First-principles data

Compound  Space group  Theory  Conventional cell volume (24 atoms) [Å³]
magnesium manganese zinc nitride (MgMnZnN3)  Cc  PET-OMat-S (machine-learned potential)  282.2